Simulation summary

orthorhombic LaMoN$_{3}$ (#40)
functional: r²SCAN
cell volume (Z = 4): 325.5 Å³

La2RhPd3In2 (P3m1)
functional: r²SCAN
unit cell volume: 174.7 Å³
number of atoms in the cell: 8

tetragonal NbCu$_{4}$ (#87)
functional: r²SCAN
unit-cell volume: 128.3 Å³
number of atoms in the cell: 10

thortveitite (scandium disilicate)
functional: rigid-ion Morse (force field)
volume of the conventional unit cell (Z = 2): 256.5 Å³

Li2NbVSe4 (P-6m2)
functional: r2SCAN-L
unit cell volume: 140.6 Å³
number of atoms in the cell: 8
volume per atom: 17.57 Å³

K2PtI6 (Fm-3m)
functional: r2SCAN+rVV10
unit cell volume (36 atoms): 1372 Å³
volume per atom: 38.12 Å³

CsZnSbBr5Cl (P1)
functional: r²SCAN
unit cell volume: 342.8 Å³
number of formula units Z: 1
volume per atom: 38.09 Å³

tetragonal SrPd$_{4}$As$_{3}$ (#123)
functional: r²SCAN
volume of the conventional unit cell (8 atoms): 149.7 Å³

tetragonal Ir$_{2}$GaAl (#123)
functional: MACE-MPA-0 (machine-learned potential)
cell volume (4 atoms): 55.65 Å³
volume per atom: 13.91 Å³

Zn3SnO (Pm-3m)
functional: HSE
volume of the conventional unit cell: 79.63 Å³
number of atoms in the cell: 5
volume per atom: 15.93 Å³

orthorhombic C$_{4}$H$_{8}$O$_{8}$V (#41)
functional: r2SCAN+U+rVV10
conventional cell volume (84 atoms): 793.8 Å³
volume per atom: 9.450 Å³

hexagonal Zr$_{3}$S (#182)
functional: SevenNet-l3i5 (machine-learned potential)
remark: doubtful: it relaxed to a cell whose proportions differ from the given one's by over 8%
cell volume (8 atoms): 175.0 Å³